[HSE06 + spin-orbit coupling] Ba3BN3 in P4/mmm, #123: intrinsic a-axis conductivity normalised by the relaxation time τ at 900 K = 0.0032 ×10¹⁸ per Ω m s, σcc/τ at zero doping and T = 900 K = 0.00062 ×10¹⁸ per Ω m s
[r2SCAN + spin-orbit coupling] SrCa3Te4 in Cmmm: intrinsic conductivity per unit relaxation time (σ/τ) at T = 900 K = 0.00024 ×10¹⁸ per Ω m s
[r2SCAN + spin-orbit coupling] HoCuPb in P63mc (remark: The undoped crystal's own electrons and holes change the coefficient by 10 μV/K or more up to 10²⁰ per cm³ at 300 K, up to 10²⁰ at 600 K and up to 10²¹ at 900 K, and the second set's often at heavier doping and lower temperature too. Those values, of which some even have their sign reversed, hang on the overlap, and on giving electrons and holes the same relaxation time. r2SCAN can close a real gap. In the DFT code and without spin-orbit coupling, HSE06 gives these bands no gap): intrinsic a-axis conductivity normalised by the relaxation time τ at 300 K = 98 ×10¹⁸ per Ω m s, intrinsic a-axis conductivity normalised by the relaxation time τ at 600 K = 97 ×10¹⁸ per Ω m s, intrinsic a-axis conductivity normalised by the relaxation time τ at 900 K = 96 ×10¹⁸ per Ω m s, σcc/τ at zero doping and T = 300 K = 34 ×10¹⁸ per Ω m s, σcc/τ at zero doping and T = 600 K = 35 ×10¹⁸ per Ω m s, σcc/τ at zero doping and T = 900 K = 37 ×10¹⁸ per Ω m s
[HSE06 + spin-orbit coupling] CdSnSbP in Cc: largest principal value of the undoped σ/τ tensor at 300 K = 1.7e-05 ×10¹⁸ per Ω m s, largest principal value of the undoped σ/τ tensor at 600 K = 0.012 ×10¹⁸ per Ω m s, largest principal value of the undoped σ/τ tensor at 900 K = 0.14 ×10¹⁸ per Ω m s, undoped σ/τ along the second-best conducting axis at 300 K = 1.1e-05 ×10¹⁸ per Ω m s, undoped σ/τ along the second-best conducting axis at 600 K = 0.0083 ×10¹⁸ per Ω m s, undoped σ/τ along the second-best conducting axis at 900 K = 0.10 ×10¹⁸ per Ω m s
[r2SCAN + spin-orbit coupling] AgZnInSe3 in Cm, #8 (remark: The undoped crystal's own electrons and holes change the coefficient by 10 μV/K or more up to 10¹⁹ per cm³ at 600 K and up to 10¹⁹ at 900 K, and the second set's often at heavier doping and lower temperature too. Those values, of which some even have their sign reversed, hang on the gap, and on giving electrons and holes the same relaxation time. r2SCAN usually makes a gap too narrow. HSE06 gives these bands a gap of 0.93 eV): intrinsic conductivity per unit relaxation time (σ/τ) at T = 300 K = 0.0010 ×10¹⁸ per Ω m s, intrinsic conductivity per unit relaxation time (σ/τ) at T = 600 K = 0.11 ×10¹⁸ per Ω m s, intrinsic conductivity per unit relaxation time (σ/τ) at T = 900 K = 0.64 ×10¹⁸ per Ω m s
[r2SCAN + spin-orbit coupling] beta-CdUO4 (remark: The holes are so heavy that they may hop rather than move in bands, which the calculation assumes): intrinsic a-axis conductivity normalised by the relaxation time τ at 900 K = 2.3e-05 ×10¹⁸ per Ω m s, undoped electrical conductivity over relaxation time along the b axis at 900 K = 5.9e-05 ×10¹⁸ per Ω m s, σcc/τ at zero doping and T = 900 K = 0.00021 ×10¹⁸ per Ω m s
[r2SCAN + spin-orbit coupling] BiRhTeO6 in P-31c, #163 (remark: The undoped crystal's own electrons and holes change the coefficient by 10 μV/K or more up to 10¹⁸ per cm³ at 900 K, and the second set's often at heavier doping and lower temperature too. Those values hang on the gap, and on giving electrons and holes the same relaxation time. r2SCAN usually makes a gap too narrow. HSE06 gives these bands a gap of 2.36 eV): intrinsic conductivity per unit relaxation time (σ/τ) at T = 600 K = 0.00011 ×10¹⁸ per Ω m s, intrinsic conductivity per unit relaxation time (σ/τ) at T = 900 K = 0.0092 ×10¹⁸ per Ω m s
[HSE06 + spin-orbit coupling] Sb2TeSe2 in R3m, #160: intrinsic conductivity per unit relaxation time (σ/τ) at T = 300 K = 0.0023 ×10¹⁸ per Ω m s, intrinsic conductivity per unit relaxation time (σ/τ) at T = 600 K = 0.13 ×10¹⁸ per Ω m s, intrinsic conductivity per unit relaxation time (σ/τ) at T = 900 K = 0.78 ×10¹⁸ per Ω m s
[r2SCAN + spin-orbit coupling] ScTaCo2Sb2 in Pmn21, #31 (remark: The undoped crystal's own electrons and holes change the coefficient by 10 μV/K or more up to 10¹⁹ per cm³ at 900 K, and the second set's often at heavier doping and lower temperature too. Those values hang on the gap, and on giving electrons and holes the same relaxation time. HSE06 gives these bands a gap of 1.21 eV): intrinsic conductivity per unit relaxation time (σ/τ) at T = 600 K = 0.00094 ×10¹⁸ per Ω m s, intrinsic conductivity per unit relaxation time (σ/τ) at T = 900 K = 0.037 ×10¹⁸ per Ω m s
[r2SCAN + spin-orbit coupling] La3NS3 in Pnma, #62: intrinsic conductivity per unit relaxation time (σ/τ) at T = 900 K = 0.00038 ×10¹⁸ per Ω m s
[HSE06] Tm2NiAs2 in P63/mmc, #194: intrinsic conductivity per unit relaxation time (σ/τ) at T = 300 K = 83 ×10¹⁸ per Ω m s, intrinsic conductivity per unit relaxation time (σ/τ) at T = 600 K = 86 ×10¹⁸ per Ω m s, intrinsic conductivity per unit relaxation time (σ/τ) at T = 900 K = 91 ×10¹⁸ per Ω m s
[HSE06 + spin-orbit coupling] CdZnGe2As4 in I-4, #82: intrinsic a-axis conductivity normalised by the relaxation time τ at 600 K = 0.0033 ×10¹⁸ per Ω m s, intrinsic a-axis conductivity normalised by the relaxation time τ at 900 K = 0.058 ×10¹⁸ per Ω m s, σcc/τ at zero doping and T = 600 K = 0.0035 ×10¹⁸ per Ω m s, σcc/τ at zero doping and T = 900 K = 0.061 ×10¹⁸ per Ω m s
[r2SCAN + spin-orbit coupling] Ba2Sr2Bi2S in I4/mmm (remark: The undoped crystal's own electrons and holes change the coefficient by 10 μV/K or more up to 10¹⁸ per cm³ at 600 K and up to 10¹⁹ at 900 K, and the second set's often at heavier doping and lower temperature too. Those values hang on the gap, and on giving electrons and holes the same relaxation time. r2SCAN usually makes a gap too narrow): intrinsic conductivity per unit relaxation time (σ/τ) at T = 300 K = 0.00013 ×10¹⁸ per Ω m s, intrinsic conductivity per unit relaxation time (σ/τ) at T = 600 K = 0.036 ×10¹⁸ per Ω m s, intrinsic conductivity per unit relaxation time (σ/τ) at T = 900 K = 0.30 ×10¹⁸ per Ω m s
[r2SCAN + spin-orbit coupling] Cd3ZnTe4 in I-42m: intrinsic conductivity per unit relaxation time (σ/τ) at T = 600 K = 9.8e-05 ×10¹⁸ per Ω m s, intrinsic conductivity per unit relaxation time (σ/τ) at T = 900 K = 0.0057 ×10¹⁸ per Ω m s
[r2SCAN + spin-orbit coupling] CuAu-I ordered InGaAs2 in P-4m2 (remark: The undoped crystal's own electrons and holes change the coefficient by 10 μV/K or more up to 10¹⁸ per cm³ at 600 K and up to 10¹⁹ at 900 K, and the second set's often at heavier doping and lower temperature too. Those values, of which some even have their sign reversed, hang on the gap, and on giving electrons and holes the same relaxation time. r2SCAN usually makes a gap too narrow. HSE06 gives these bands a gap of 0.59 eV): intrinsic a-axis conductivity normalised by the relaxation time τ at 300 K = 0.0038 ×10¹⁸ per Ω m s, intrinsic a-axis conductivity normalised by the relaxation time τ at 600 K = 0.16 ×10¹⁸ per Ω m s, intrinsic a-axis conductivity normalised by the relaxation time τ at 900 K = 0.67 ×10¹⁸ per Ω m s, σcc/τ at zero doping and T = 300 K = 0.0028 ×10¹⁸ per Ω m s, σcc/τ at zero doping and T = 600 K = 0.12 ×10¹⁸ per Ω m s, σcc/τ at zero doping and T = 900 K = 0.53 ×10¹⁸ per Ω m s
[r2SCAN + spin-orbit coupling] rocksalt TmSb (remark: The undoped crystal's own electrons and holes change the coefficient by 10 μV/K or more up to 10²¹ per cm³ at 300 K, up to 10²¹ at 600 K and up to 10²¹ at 900 K, and the second set's often at heavier doping and lower temperature too. Those values, of which some even have their sign reversed, hang on the overlap, and on giving electrons and holes the same relaxation time. r2SCAN can close a real gap. In the DFT code and without spin-orbit coupling, HSE06 gives these bands no gap): intrinsic conductivity per unit relaxation time (σ/τ) at T = 300 K = 120 ×10¹⁸ per Ω m s, intrinsic conductivity per unit relaxation time (σ/τ) at T = 600 K = 120 ×10¹⁸ per Ω m s, intrinsic conductivity per unit relaxation time (σ/τ) at T = 900 K = 120 ×10¹⁸ per Ω m s
[r2SCAN + spin-orbit coupling] Cu3VSe4 in P-43m (remark: The undoped crystal's own electrons and holes change the coefficient by 10 μV/K or more up to 10¹⁸ per cm³ at 900 K, and the second set's often at heavier doping and lower temperature too. Those values hang on the gap, and on giving electrons and holes the same relaxation time. r2SCAN usually makes a gap too narrow. HSE06 gives these bands a gap of 1.69 eV): intrinsic conductivity per unit relaxation time (σ/τ) at T = 600 K = 0.0012 ×10¹⁸ per Ω m s, intrinsic conductivity per unit relaxation time (σ/τ) at T = 900 K = 0.051 ×10¹⁸ per Ω m s
[r2SCAN + spin-orbit coupling] PdSiSe3 in C2/m, #12 (remark: The undoped crystal's own electrons and holes change the coefficient by 10 μV/K or more up to 10¹⁸ per cm³ at 900 K, and the second set's often at heavier doping and lower temperature too. Those values hang on the gap, and on giving electrons and holes the same relaxation time. r2SCAN usually makes a gap too narrow): largest principal value of the undoped σ/τ tensor at 600 K = 0.00021 ×10¹⁸ per Ω m s, largest principal value of the undoped σ/τ tensor at 900 K = 0.018 ×10¹⁸ per Ω m s, undoped σ/τ along the second-best conducting axis at 600 K = 0.00020 ×10¹⁸ per Ω m s, undoped σ/τ along the second-best conducting axis at 900 K = 0.013 ×10¹⁸ per Ω m s, undoped σ/τ along the least conducting axis at 600 K = 5.8e-05 ×10¹⁸ per Ω m s, undoped σ/τ along the least conducting axis at 900 K = 0.0039 ×10¹⁸ per Ω m s
[r2SCAN + spin-orbit coupling] AuAlTe in C2/m, #12 (remark: The undoped crystal's own electrons and holes change the coefficient by 10 μV/K or more up to 10²⁰ per cm³ at 300 K, up to 10²⁰ at 600 K and up to 10²⁰ at 900 K, and the second set's often at heavier doping and lower temperature too. Those values, of which some even have their sign reversed, hang on the overlap, and on giving electrons and holes the same relaxation time. r2SCAN can close a real gap. HSE06 gives these bands no gap): undoped σ/τ along the least conducting axis at 300 K = 34 ×10¹⁸ per Ω m s, undoped σ/τ along the least conducting axis at 600 K = 36 ×10¹⁸ per Ω m s, undoped σ/τ along the least conducting axis at 900 K = 39 ×10¹⁸ per Ω m s
[HSE06 + spin-orbit coupling] Cu2HgSnSeS3 in Cm, #8: intrinsic conductivity per unit relaxation time (σ/τ) at T = 600 K = 0.011 ×10¹⁸ per Ω m s, intrinsic conductivity per unit relaxation time (σ/τ) at T = 900 K = 0.15 ×10¹⁸ per Ω m s
[r2SCAN + spin-orbit coupling] ZnP2 in Pna21: intrinsic conductivity per unit relaxation time (σ/τ) at T = 900 K = 0.00056 ×10¹⁸ per Ω m s
[r2SCAN + spin-orbit coupling] Ag2InBSe4 in I-4 (remark: The undoped crystal's own electrons and holes change the coefficient by 10 μV/K or more up to 10¹⁸ per cm³ at 900 K, and the second set's often at heavier doping and lower temperature too. Those values hang on the gap, and on giving electrons and holes the same relaxation time. r2SCAN usually makes a gap too narrow. HSE06 gives these bands a gap of 1.51 eV): intrinsic a-axis conductivity normalised by the relaxation time τ at 600 K = 0.00088 ×10¹⁸ per Ω m s, intrinsic a-axis conductivity normalised by the relaxation time τ at 900 K = 0.034 ×10¹⁸ per Ω m s, σcc/τ at zero doping and T = 600 K = 0.00083 ×10¹⁸ per Ω m s, σcc/τ at zero doping and T = 900 K = 0.031 ×10¹⁸ per Ω m s
[r2SCAN + spin-orbit coupling] Cu2CdSnSeS3 in Cm, #8 (remark: The undoped crystal's own electrons and holes change the coefficient by 10 μV/K or more up to 10¹⁸ per cm³ at 300 K, up to 10¹⁹ at 600 K and up to 10²⁰ at 900 K, and the second set's often at heavier doping and lower temperature too. Those values, of which some even have their sign reversed, hang on the gap, and on giving electrons and holes the same relaxation time. r2SCAN usually makes a gap too narrow. HSE06 gives these bands a gap of 0.97 eV): intrinsic conductivity per unit relaxation time (σ/τ) at T = 300 K = 0.026 ×10¹⁸ per Ω m s, intrinsic conductivity per unit relaxation time (σ/τ) at T = 600 K = 0.52 ×10¹⁸ per Ω m s, intrinsic conductivity per unit relaxation time (σ/τ) at T = 900 K = 1.6 ×10¹⁸ per Ω m s
[HSE06 + spin-orbit coupling] Sc4OsCl4 in C2/c, #15: largest principal value of the undoped σ/τ tensor at 600 K = 8.8e-05 ×10¹⁸ per Ω m s, largest principal value of the undoped σ/τ tensor at 900 K = 0.0091 ×10¹⁸ per Ω m s, undoped σ/τ along the second-best conducting axis at 900 K = 0.0012 ×10¹⁸ per Ω m s, undoped σ/τ along the least conducting axis at 600 K = 1.3e-05 ×10¹⁸ per Ω m s, undoped σ/τ along the least conducting axis at 900 K = 0.0011 ×10¹⁸ per Ω m s
[r2SCAN + spin-orbit coupling] RbY2CuS4 in Cmcm, #63 (remark: The undoped crystal's own electrons and holes change the coefficient by 10 μV/K or more up to 10¹⁸ per cm³ at 900 K, and the second set's often at heavier doping and lower temperature too. Those values hang on the gap, and on giving electrons and holes the same relaxation time. r2SCAN usually makes a gap too narrow): intrinsic conductivity per unit relaxation time (σ/τ) at T = 600 K = 5.2e-05 ×10¹⁸ per Ω m s, intrinsic conductivity per unit relaxation time (σ/τ) at T = 900 K = 0.0052 ×10¹⁸ per Ω m s
[HSE06 + spin-orbit coupling] MgBeSi2As4 in I-4, #82: intrinsic a-axis conductivity normalised by the relaxation time τ at 900 K = 0.00020 ×10¹⁸ per Ω m s, σcc/τ at zero doping and T = 900 K = 0.00016 ×10¹⁸ per Ω m s
[HSE06 + spin-orbit coupling] CaIrIn4 in Pmma: intrinsic a-axis conductivity normalised by the relaxation time τ at 300 K = 160 ×10¹⁸ per Ω m s, intrinsic a-axis conductivity normalised by the relaxation time τ at 600 K = 160 ×10¹⁸ per Ω m s, intrinsic a-axis conductivity normalised by the relaxation time τ at 900 K = 160 ×10¹⁸ per Ω m s, undoped electrical conductivity over relaxation time along the b axis at 300 K = 410 ×10¹⁸ per Ω m s, undoped electrical conductivity over relaxation time along the b axis at 600 K = 400 ×10¹⁸ per Ω m s, undoped electrical conductivity over relaxation time along the b axis at 900 K = 400 ×10¹⁸ per Ω m s
[r2SCAN + spin-orbit coupling] YAgSn in P63mc, #186 (remark: The undoped crystal's own electrons and holes change the coefficient by 10 μV/K or more up to 10²⁰ per cm³ at 300 K, up to 10²⁰ at 600 K and up to 10²¹ at 900 K, and the second set's often at heavier doping and lower temperature too. Those values, of which some even have their sign reversed, hang on the overlap, and on giving electrons and holes the same relaxation time. r2SCAN can close a real gap. HSE06 gives these bands no gap): intrinsic conductivity per unit relaxation time (σ/τ) at T = 300 K = 65 ×10¹⁸ per Ω m s, intrinsic conductivity per unit relaxation time (σ/τ) at T = 600 K = 65 ×10¹⁸ per Ω m s, intrinsic conductivity per unit relaxation time (σ/τ) at T = 900 K = 66 ×10¹⁸ per Ω m s
[HSE06 + spin-orbit coupling] ZrGeSe3S in Cmc21, #36: intrinsic conductivity per unit relaxation time (σ/τ) at T = 600 K = 3.2e-05 ×10¹⁸ per Ω m s, intrinsic conductivity per unit relaxation time (σ/τ) at T = 900 K = 0.0032 ×10¹⁸ per Ω m s
[r2SCAN + spin-orbit coupling] AuNb(PO4)2 in C2/m (remark: The undoped crystal's own electrons and holes change the coefficient by 10 μV/K or more up to 10¹⁹ per cm³ at 900 K, and the second set's often at heavier doping and lower temperature too. Those values hang on the gap, and on giving electrons and holes the same relaxation time. r2SCAN usually makes a gap too narrow. HSE06 gives these bands a gap of 2.25 eV; The holes are so heavy that they may hop rather than move in bands, which the calculation assumes): intrinsic conductivity per unit relaxation time (σ/τ) at T = 900 K = 0.0026 ×10¹⁸ per Ω m s
[HSE06 + spin-orbit coupling] RhAsS4 in C2/m: largest principal value of the undoped σ/τ tensor at 900 K = 0.0030 ×10¹⁸ per Ω m s, undoped σ/τ along the second-best conducting axis at 900 K = 0.0017 ×10¹⁸ per Ω m s, undoped σ/τ along the least conducting axis at 900 K = 0.0012 ×10¹⁸ per Ω m s
[r2SCAN + spin-orbit coupling] ZrSn2Se4 in Pbam, #55 (remark: The undoped crystal's own electrons and holes change the coefficient by 10 μV/K or more up to 10¹⁸ per cm³ at 600 K and up to 10¹⁹ at 900 K, and the second set's often at heavier doping and lower temperature too. Those values hang on the gap, and on giving electrons and holes the same relaxation time. r2SCAN usually makes a gap too narrow. HSE06 gives these bands a gap of 0.99 eV): intrinsic a-axis conductivity normalised by the relaxation time τ at 600 K = 0.011 ×10¹⁸ per Ω m s, intrinsic a-axis conductivity normalised by the relaxation time τ at 900 K = 0.15 ×10¹⁸ per Ω m s, undoped electrical conductivity over relaxation time along the b axis at 600 K = 0.0036 ×10¹⁸ per Ω m s, undoped electrical conductivity over relaxation time along the b axis at 900 K = 0.052 ×10¹⁸ per Ω m s, σcc/τ at zero doping and T = 600 K = 0.024 ×10¹⁸ per Ω m s, σcc/τ at zero doping and T = 900 K = 0.40 ×10¹⁸ per Ω m s